Compound & Symmetry & System & Method & Result & experiment \\
\hline
La3Co2Cu4 & C2/m & - & DFT (r2SCAN) & energy above hull 123 meV/atom; cohesive energy 4.11 eV/atom; states at Fermi level 0.74 per eV per atom; unenhanced Sommerfeld coefficient 15.57 mJ/(mol K²); density 7.11 g/cm³ & - \\
tantalum triselenide (TaSe3) & #11 & - & r2SCAN+rVV10 & isochoric heat capacity (50 K) 28.4 J/(mol K); isochoric heat capacity (100 K) 64.8 J/(mol K); isochoric heat capacity (200 K) 88.4 J/(mol K); isochoric heat capacity (298 K) 94.4 J/(mol K); isochoric heat capacity (600 K) 98.4 J/(mol K); isochoric heat capacity (1000 K) 99.2 J/(mol K) & - \\
Ca$_{2}$Ni$_{2}$Sn & #65 & - & DFT (r2SCAN) & energy above hull 171 meV/atom; cohesive energy 3.64 eV/atom; states at Fermi level 0.58 per eV per atom; unenhanced Sommerfeld coefficient 6.85 mJ/(mol K²); density 4.96 g/cm³; formation energy with spin-orbit coupling -0.290 eV/atom & - \\
Pd$_{3}$Cu$_{2}$Au$_{4}$ & #12 & - & DFT (r2SCAN) & energy above hull 18 meV/atom; cohesive energy 3.86 eV/atom; states at Fermi level 0.28 per eV per atom; unenhanced Sommerfeld coefficient 5.85 mJ/(mol K²); density 14.83 g/cm³; formation energy with spin-orbit coupling -0.119 eV/atom & - \\
Ba$_{2}$WPN$_{5}$ & #62 & - & PET-MAD, harmonic, on a structure that the potential relaxed and DFT didn't & ratio of the lowest phonon gap's upper edge to its lower (1 if there is no gap) by a learned potential 1.05; zero-point energy by a learned potential 72.8 meV per atom; vibrational entropy at 298 K by a learned potential 202.5 J/(mol K) & - \\
Ce$_{2}$Ac$_{2}$O$_{7}$ & #227 & - & DFT (r2SCAN) & isochoric heat capacity (50 K) 54 J/(mol K); isochoric heat capacity (100 K) 122 J/(mol K); isochoric heat capacity (200 K) 202 J/(mol K); isochoric heat capacity (298 K) 235 J/(mol K); isochoric heat capacity (600 K) 263 J/(mol K); isochoric heat capacity (1000 K) 271 J/(mol K) & - \\
HfO2 & P42/nmc & - & r2SCAN, harmonic, at constant volume & harmonic heat capacity at 298 K by r2SCAN 56.7 J/(mol K) & HfO2 (phase not stated): heat capacity 60.25 J/(mol K) (298.15 K) \\
CaNiGa$_{6}$ & #123 & - & DFT (r2SCAN) & energy above hull 3 meV/atom; cohesive energy 3.37 eV/atom; states at Fermi level 0.25 per eV per atom; unenhanced Sommerfeld coefficient 4.64 mJ/(mol K²); density 6.09 g/cm³ & - \\
Sr$_{4}$IrPd & #15 & - & DFT (r2SCAN) & energy above hull 81 meV/atom; cohesive energy 3.35 eV/atom; states at Fermi level 0.50 per eV per atom; unenhanced Sommerfeld coefficient 7.14 mJ/(mol K²); density 5.48 g/cm³; formation energy with spin-orbit coupling -0.265 eV/atom & - \\
NiRhZnGa & #216 & - & DFT (r2SCAN) & energy above hull 34 meV/atom; cohesive energy 4.08 eV/atom; states at Fermi level 0.51 per eV per atom; unenhanced Sommerfeld coefficient 4.80 mJ/(mol K²); density 9.75 g/cm³ & - \\
Ni$_{3}$Ag$_{2}$In & #5 & at 5 GPa & PBEsol+DMFT & electronic heat capacity coefficient γ 16.278 mJ/(mol K²) & - \\
CeCu5Au & Pnma & - & DFT (r2SCAN) & energy above hull 0.0 meV/atom; cohesive energy 4.07 eV/atom; states at Fermi level 0.60 per eV per atom; unenhanced Sommerfeld coefficient 9.87 mJ/(mol K²); density 10.22 g/cm³; formation energy with spin-orbit coupling -0.242 eV/atom & - \\